DFT results

## C2GeSi3 [No. 31]
DFT (PBEsol) results
unit cell volume: 153.6 Å³
number of formula units Z: 2

## CrK3O4 [No. 42]
r2SCAN+U results
unit cell volume (32 atoms): 551.7 Å³

## GaNbO4 [No. 26]
MACE-MPA-0 (machine-learned potential) results
unit cell volume (12 atoms): 154.0 Å³
volume per atom: 12.83 Å³

## CaPt2SiSn [No. 129]
r2SCAN meta-GGA results
unit cell volume: 195.5 Å³
number of atoms in the cell: 10

## Br2ClHRb4 [No. 10]
SOGGA results
unit cell volume: 285.9 Å³
number of formula units Z: 1

## AsPSn2Sr2 [No. 6]
vdW-DF2 results
unit cell volume: 192.5 Å³
number of formula units Z: 1

## YCuCdP2 [P21/m]
r2SCAN+rVV10 results
unit cell volume: 190.3 Å³
number of atoms in the cell: 10

## Al4AsGaP4 [No. 160]
PET-OMat-S (machine-learned potential) results
unit cell volume (hexagonal axes): 641.6 Å³
number of formula units Z: 3

## Al2F8Hf [No. 12]
DFT-LDA results
unit cell volume (22 atoms): 278.1 Å³
volume per atom: 12.64 Å³

## Gd4Sb3 [No. 220]
r2SCAN+rVV10 results
unit cell volume (Z = 4): 795.5 Å³

## BBa2C3N3 [No. 8]
r2SCAN meta-GGA results
unit cell volume: 335.9 Å³
number of formula units Z: 2

## SiU3 [No. 140]
r2SCAN meta-GGA results
unit cell volume (Z = 4): 302.8 Å³
volume per atom: 18.93 Å³